Computed values

Ge7Si9 (Pm, #6), missing germanium atom, Wyckoff site 1a, x = 0.63, y = 0, z = 0.63; r2SCAN with HSE06 band edges; E(−1/−2) - E_VBM: 0.81 eV; E_CBM - E(−1/−2): 0.18 eV
sodium cadmium arsenide (NaCdAs) (Pnma, #62), cadmium self-interstitial; r2SCAN with HSE06 band edges (remark: further charges may be stable); E(+2/+1) - E_VBM: 0.23 eV; E_CBM - E(+2/+1): 0.01 eV; E(+1/0) - E_VBM: 0.23 eV; E_CBM - E(+1/0): 0.00 eV
rubidium molybdenyl iodate (RbMoO3(IO3)) (Pna21, #33), rubidium self-interstitial; r2SCAN with HSE06 band edges (remark: further charges may be stable); E(+1/0) - E_VBM: 2.88 eV; E_CBM - E(+1/0): 0.88 eV
PtN2S2 (C2/m), S vacancy; HSE; E(+1/0) - E_VBM: 0.75 eV; E_CBM - E(+1/0): 1.92 eV; E(0/−1) - E_VBM: 1.92 eV; E_CBM - E(0/−1): 0.75 eV; E(−1/−2) - E_VBM: 2.61 eV; E_CBM - E(−1/−2): 0.06 eV
CaIn2O4 (Fd-3m), N on O's site; r2SCAN with HSE06 band edges; E(0/−1) - E_VBM: 2.19 eV; E_CBM - E(0/−1): 1.37 eV
indium gallium zinc oxide (InGaZnO4) (P2/m, #10), missing zinc atom next to zinc-site lithium, ordered alloy; PBE0; E(−2/−3) - E_VBM: 2.20 eV
magnesium metagermanate ilmenite, oxygen-site nitrogen; HSE (remark: further charges may be stable); E(+3/+2) - E_VBM: 1.57 eV; E_CBM - E(+3/+2): 4.37 eV; E(+2/0) - E_VBM: 1.75 eV; E_CBM - E(+2/0): 4.19 eV; E(0/−1) - E_VBM: 2.89 eV; E_CBM - E(0/−1): 3.04 eV
a-WO3, oxygen-site chlorine, mean across sites; r²SCAN (remark: the same calculation in HSE06 failed its lab check; a learned potential made the glass); E(+1/0) - E_VBM: 2.51 eV; E(0/−1) - E_VBM: 2.71 eV; E(+1/−1) - E_VBM: 2.61 eV
gallium mononitride (GaN), nitrogen self-interstitial next to gallium-site indium; HSE (remark: In_Ga–N_i(-1) is lower with its parts further apart); E(0/−1) - E_VBM: 2.67 eV; E_CBM - E(0/−1): 0.53 eV
strontium tin sulfide (SrSnS3) (Pnma, #62), sulfur self-interstitial; HSE; E(+2/0) - E_VBM: 0.62 eV; E_CBM - E(+2/0): 0.99 eV
beta-trisilicon tetranitride, silicon-site titanium next to silicon-site germanium; r²SCAN; E(0/−1) - E_VBM: 3.23 eV
a-Al2HfO5, aluminum-site titanium, mean across sites; HSE (remark: this method failed its lab check; a learned potential made the glass); E(+1/0) - E_VBM: 3.58 eV; E_CBM - E(+1/0): 2.16 eV; E(0/−1) - E_VBM: 5.17 eV; E_CBM - E(0/−1): 0.56 eV
BaLaAgSe2S (Cmcm, #63), hydrogen at an interstitial site; HSE; E(+1/−1) - E_VBM: 1.60 eV; E_CBM - E(+1/−1): 0.71 eV
rubidium terbium scandium telluride (Rb2TbScTe4) (P2/m, #10), rubidium-site barium, Wyckoff position 1e at (0.5, 0.5, 0); r2SCAN+rVV10 with HSE06 band edges (remark: 4f levels left out); E(+1/0) - E_VBM: 1.66 eV; E_CBM - E(+1/0): 0.05 eV
monoclinic HfO2 (P21/c), C on O's site next to interstitial Cu; PBE0 (remark: the host may rearrange around C_O–Cu_i(-3); a level of C_O–Cu_i may be missing); E(−1/−3) - E_VBM: 5.86 eV
bixbyite yttrium sesquioxide, yttrium-site silicon next to yttrium-site silicon; HSE; E(+3/+2) - E_VBM: 0.56 eV; E_CBM - E(+3/+2): 5.10 eV
1T-HfS2 (P-3m1), interstitial S; r2SCAN+rVV10 with HSE06 band edges; E(0/−2) - E_VBM: 1.82 eV; E_CBM - E(0/−2): 0.03 eV
rutile tin(IV) oxide (P42/mnm, #136), missing oxygen atom next to tin-site aluminum; HSE; E(+2/+1) - E_VBM: 0.07 eV; E_CBM - E(+2/+1): 2.77 eV
IrTe6Br3 (R-3c, #167), hydrogen at an interstitial site; DD-RSH-CAM; E(+1/−1) - E_VBM: 1.41 eV; E_CBM - E(+1/−1): 0.32 eV
BaS3 (P-421m), N on S's site, site 4e at 0.18 0.68 0.48; r2SCAN+rVV10 with HSE06 band edges; E(+1/0) - E_VBM: 0.49 eV; E_CBM - E(+1/0): 1.98 eV; E(0/−1) - E_VBM: 1.74 eV; E_CBM - E(0/−1): 0.74 eV
Rb2Li2SiO4 (P-1, #2), antisite lithium on the rubidium sublattice, Wyckoff position 2i (0.29, 0.73, 0.02); r2SCAN with HSE06 band edges; E(+1/0) - E_VBM: 1.11 eV; E_CBM - E(+1/0): 4.62 eV; E(0/−1) - E_VBM: 5.64 eV
GaS (P-6m2), As on S's site, site 2i at 2/3 1/3 0.15; r2SCAN+rVV10 with HSE06 band edges; E(0/−1) - E_VBM: 0.50 eV; E_CBM - E(0/−1): 1.89 eV